Calculated properties

C6H12Cl2HgN4S3 in P-1; HSE06+D3; volume: 12.2 Å³/atom
ThPtH in P21/m; r2SCAN; mean Bader charge (Th): 2.02 e; mean Bader charge (Pt): -1.36 e; mean Bader charge (H): -0.66 e
Co3Rh12Ga in Im-3m; r2SCAN; net moment: 0.69 μB/atom
TiSe3 in P21/m, (10-1) surface, ending in Se over 2 Se; r²SCAN+rVV10; outer atoms move out from slab middle (Se): -0.05 Å